DFT results

According to r2SCAN shifted to the HSE06 gap, ilmenite silver antimonate has a theoretical onset above band gap of 0.62 eV, an onset of direct absorption at 10 per μm of 4.15 eV, a direct absorption at 589 nm of 0.80 per μm and an efficiency of an ideal solar cell 0.5 μm thick by direct absorption of 16.3 %.

According to r2SCAN+rVV10 shifted to the HSE06 gap, SrCaMnTe<sub>3</sub> (Cmcm) has a theoretical onset above band gap of 0.46 eV, an onset of direct absorption at 10 per μm of 2.83 eV, a direct absorption at 589 nm of 0.00 per μm and an efficiency of an ideal solar cell 0.5 μm thick by direct absorption of 10.4 %.